Calculated properties

CsLaMnCl6 in P312 by r²SCAN+U+rVV10 -> convex hull distance ΔE<sub>hull</sub> 102 meV/atom, crystal density 2.84 g cm⁻³
LaAuOSe in Cmme, orthorhombic, at 300 K by r2SCAN meta-GGA -> phonon thermal conductivity 2.8 W/m-K, isotopically pure lattice thermal conductivity 2.8 W/m-K, lattice thermal conductivity including grain-boundary scattering (100 nm grains) 2.3 W/m-K, thermal diffusivity of the lattice 1.5 mm²/s, volumetric heat capacity at constant volume 1.84 MJ/(m³ K), heat-capacity-weighted anharmonic phonon linewidth as a percentage of frequency 3.0
LiYSe<sub>2</sub> in R-3m, rhombohedral by r2SCAN meta-GGA -> maximum phonon wavenumber 314 1/cm, highest longitudinal-optic mode frequency at the Brillouin zone centre 313 1/cm, mean vibrational frequency 147 1/cm, Debye temperature Θ<sub>D</sub> based on the mean phonon frequency ⟨ω⟩ 281 K, largest phonon DOS gap 0 1/cm, zero-point energy 27.3 meV/atom
Nb<sub>2</sub>WSi<sub>6</sub> in C222, orthorhombic by r2SCAN meta-GGA -> 44 component of the elastic stiffness tensor in Voigt notation 159 GPa, 55 component of the elastic stiffness tensor in Voigt notation 155 GPa, 66 component of the elastic stiffness tensor in Voigt notation 162 GPa
K4Na2Si6O15 in C2/c by r2SCAN meta-GGA -> crystal density 2.50 g cm⁻³
Ti<sub>4</sub>RuS<sub>8</sub> in C2/m, monoclinic by r2SCAN meta-GGA -> Ti–S nearest-neighbor distance 2.38 Å, Ru–S nearest-neighbor distance 2.39 Å
bismuth diselenide in C2/m, monoclinic, free holes by r²SCAN with spin–orbit coupling (remark: The undoped crystal's own electrons and holes change the coefficient by 10 μV/K or more up to 10¹⁹ per cm³ at 600 K and up to 10²⁰ at 900 K, and the second set's often at heavier doping and lower temperature too. Those values, of which some even have their sign reversed, hang on the gap, and on giving electrons and holes the same relaxation time. r2SCAN usually makes a gap too narrow. HSE06 gives these bands a gap of 0.45 eV) -> Seebeck coefficient α for a doping density of 1e+18/cm³ at 300 K 518 μV/K, Seebeck coefficient α for a doping density of 1e+19/cm³ at 300 K 336 μV/K, Seebeck coefficient α for a doping density of 1e+20/cm³ at 300 K 181 μV/K, Seebeck coefficient α for a doping density of 1e+21/cm³ at 300 K 50 μV/K
Na<sub>3</sub>NdEr<sub>2</sub>Te<sub>6</sub> in C2/m, monoclinic by r²SCAN+rVV10 -> energy separation ΔE to the next valence band 0.00 eV
NaDyF<sub>4</sub> in Pnma, orthorhombic by r2SCAN meta-GGA -> lattice contribution to the thermal conductivity at 300 K, maximized over direction (Boltzmann equation, r2SCAN functional) 3.02 W/m-K
BeZnCd4S6 in Cm by DFT (PBEsol) -> volume 21.6 Å3/atom
monolayer PtTe2 on Sc(0001) by r²SCAN+rVV10 (remark: the sheet didn't stay whole) -> rigid work of separation 2.17 J m⁻², equilibrium interlayer distance d<sub>eq</sub> 2.35 Å, WF of the contact 3.72 eV, change in vacuum level upon adsorption of the 2D material 0.908 eV
Sn2GeSi5 in Pm by HISS -> calculated bandgap energy 0.66 eV
La<sub>2</sub>Zn<sub>5</sub>Al<sub>3</sub> in P-4m2, tetragonal by r2SCAN meta-GGA -> interband imaginary permittivity ε″ at 0.5 eV 55, interband imaginary permittivity ε″ at 0.75 eV 27, interband imaginary permittivity ε″ at 1 eV 24, interband imaginary permittivity ε″ at 1.25 eV 31, interband imaginary permittivity ε″ at 1.5 eV 33, interband imaginary permittivity ε″ at 2 eV 25
Y<sub>3</sub>Ni<sub>3</sub>Ga<sub>8</sub> in C2/m, monoclinic by r2SCAN meta-GGA -> ρλ product along the least favorable axis 37.0 ×10⁻¹⁶ Ω m²
cubic double perovskite Ba<sub>2</sub>YIrO<sub>6</sub> by r2SCAN meta-GGA -> average on-site force constant of Ba 78 N/m, average on-site force constant of Y 236 N/m, average on-site force constant of Ir 690 N/m, average on-site force constant of O 159 N/m
Ca<sub>2</sub>ScF<sub>7</sub> in P2<sub>1</sub>/c, monoclinic by r2SCAN meta-GGA -> energy separation ΔE to the next valence band 0.00 eV